DFT results

vdW-DF-cx predicts that intermetallic CoRhIn4 (Pmmm) ((2+2) SL) has a formation energy per atom of -0.09 eV/atom.